Computed values

[DFT-r2SCAN] rock-salt InP [Fm-3m], (311) surface (remark: perhaps lowered by a distortion): surface energy γ = 0.51 J/m2 [experiment: InP (F-43m): surface energy 0.86 J/m² (single crystal, (110) face, indentation bend fracture)]
[DFT-r2SCAN] Li₈TiO₆(101̄0) surface [P6₃cm]: surface energy γ = 0.78 J/m2